Calculated properties

W2Ge in I4/mmm by r²SCAN → unit cell volume 91.92 Å³, number of formula units Z 2
NbMoN in P3m1, No. 156 by LDA → unit cell volume 37.90 Å³, number of formula units Z 1